DFT results

[PET-MAD-S 1.6 (machine-learned potential)] NbVHf2Si4 (Pmmm, orthorhombic): unit cell volume (8 atoms) = 127.8 Å³, volume per atom = 15.98 Å³
[PET-MAD-S 1.6 (machine-learned potential)] Sc2PBr (P4/mmm, tetragonal): unit cell volume (Z = 1) = 74.65 Å³
[r2SCAN meta-GGA] Mn2FeNi (Cm): unit cell volume = 81.88 Å³, number of atoms in the cell = 8, volume per atom = 10.24 Å³
[r2SCAN meta-GGA] Ir2MnHf4 (R-3m, rhombohedral): unit cell volume (hexagonal axes, 21 atoms) = 391.9 Å³
[PET-MAD-S 1.6 (machine-learned potential)] Ga3InSc4Sr4 (I4mm, tetragonal): unit cell volume = 702.8 Å³, number of atoms in the cell = 24
[OFR2] ZnPdLaSi2 (I-4m2, tetragonal): unit cell volume (10 atoms) = 178.7 Å³, volume per atom = 17.87 Å³
[HISS] Cu2Nb2Sr (I4/mmm, tetragonal): unit cell volume = 203.4 Å³, number of formula units Z = 2, volume per atom = 20.34 Å³
[r2SCAN meta-GGA] YAg5Al2 (Immm): unit cell volume = 303.4 Å³, number of formula units Z = 2
[DFT (PBE)] Li2PdO2 (C2/m): unit cell volume (20 atoms) = 211.2 Å³
[DFT-LDA] HgCaGe (P63/mmc, hexagonal): unit cell volume (6 atoms) = 135.4 Å³
[MACE-MPA-0 (machine-learned potential)] CuIrTi2 (P4/mmm, tetragonal): unit cell volume (Z = 1) = 58.88 Å³
[DFT (PBE)] Li2NbSbO6 (R3): unit cell volume (hexagonal axes) = 350.9 Å³, number of atoms in the cell = 30
[r2SCAN meta-GGA] SnCd2Mg (P4/mmm, tetragonal): unit cell volume (Z = 1) = 90.40 Å³, volume per atom = 22.60 Å³
[MACE-MPA-0 (machine-learned potential)] ScAlN2 (Cm): unit cell volume = 244.7 Å³, number of formula units Z = 6
[r2SCAN+rVV10] CdCaTe2 (R-3m, rhombohedral): unit cell volume (hexagonal axes, Z = 3) = 496.6 Å³
[r2SCAN meta-GGA] InNbS2 (P-6m2): unit cell volume (4 atoms) = 83.36 Å³
[r2SCAN meta-GGA] Au2SrGeS2Se2 (C2, monoclinic): unit cell volume = 419.5 Å³, number of formula units Z = 2
[optB88-vdW] TaSi2C3 (P63mc, hexagonal): unit cell volume = 140.6 Å³, number of atoms in the cell = 12
[DFT-LDA] NiCoGe2 (P21, monoclinic): unit cell volume (Z = 2) = 96.28 Å³
[DFT (PBEsol)] Mo2Zr3HfN6 (P-3m1, trigonal): unit cell volume = 135.0 Å³, number of atoms in the cell = 12
[EAM (force field)] Cu2Ag2Co3 (R3m, rhombohedral): unit cell volume (hexagonal axes) = 280.5 Å³, number of formula units Z = 3
[r2SCAN meta-GGA] Al3Pt2NiSc3 (P-62m, hexagonal): unit cell volume (9 atoms) = 151.5 Å³
[r2SCAN+rVV10] In6Ir4Rb (P-6m2, hexagonal): unit cell volume = 228.0 Å³, number of formula units Z = 1
[DFT (PBE)] CuInO (C2/m, monoclinic): unit cell volume (Z = 8) = 423.5 Å³, volume per atom = 17.65 Å³